DFT results

According to PET-OMat-S+D3(BJ) (machine-learned potential), rhombohedral PbSi$_4$C$_5$ [R3m, rhombohedral] has a formation energy from the elements of 0.21 eV per atom. According to DFT-r2SCAN, monoclinic Co$_4$MnS$_8$ [C2/m, monoclinic] has a ρλ along the worst axis of 42.1 ×10⁻¹⁶ Ω m² and a current spin polarization of 58 %. At the revTPSS level, vanadium dioxide(R) (-2.25% [110] uniaxial strain, lateral dimensions fixed) shows a net magnetization of 0.33 Bohr magnetons per atom. At the DFT-r2SCAN level, Ni3Si [I4/mmm] shows a nearest-neighbour Ni–Si distance of 2.42 Å and a Ni–Ni nearest-neighbor distance of 2.43 Å. According to r²SCAN+rVV10, Ba₂Cu₂USe₆ [C2/m] has an E above hull of 125 meV/atom, a cohesive energy per atom of 4.47 eV per atom, a density ρ of 6.06 g cm⁻³ and a formation enthalpy with spin-orbit coupling of -1.312 eV per atom. At the HSE06 + SOC level, Hg0.375Mg0.625Te/Hg0.375Mg0.625S0.4375Te0.5625 on Cd0.3125Mg0.6875S0.1875Te0.8125(001) shows a CBM of Hg$_{0.375}$Mg$_{0.625}$S$_{0.4375}$Te$_{0.5625}$ relative to Hg$_{0.375}$Mg$_{0.625}$Te of -0.280 eV, a VBM of Hg$_{0.375}$Mg$_{0.625}$Te relative to Hg$_{0.375}$Mg$_{0.625}$S$_{0.4375}$Te$_{0.5625}$ of 0.268 eV, a calculated band gap of Hg$_{0.375}$Mg$_{0.625}$Te of 1.44 eV and a calculated band gap of Hg$_{0.375}$Mg$_{0.625}$S$_{0.4375}$Te$_{0.5625}$ of 1.42 eV. According to DFT-HSE06, LiGaP₄O₁₂ [Pbcn] has a calculated bandgap energy of 7.46 eV. According to DFT-r2SCAN, tetragonal Hf$_3$Pd$_4$In [P4/mmm, tetragonal] has a bulk modulus B$_0$ of 150 GPa. According to r²SCAN, from the Fermi surface, rhombohedral Sn$_3$Te$_4$ [R$\bar{3}$m, rhombohedral] has a mean plasma energy ħω_p from r²SCAN of 3.54 eV. At the DFT-r2SCAN level, tetragonal LaY$_2$AlN [P4/mmm, tetragonal] shows a visible light transmittance of a 10 nm film of 26 %, a width of the hyperbolic region of 0.00 eV and an average interband ε₂ between 800 and 2500 nm of 14. At the DFT-r2SCAN level, LiSbSeS [Cc] shows an E above hull of 33 meV/atom, a cohesive energy per atom of 3.13 eV per atom, a density ρ of 4.26 g cm⁻³ and a formation enthalpy with spin-orbit coupling of -0.725 eV per atom. According to DFT-r2SCAN, rhombohedral Ag$_3$Hf$_3$S$_8$ [R$\bar{3}$m, rhombohedral] has a density of states at the Fermi energy including spin-orbit interaction of 0.39 per eV per atom.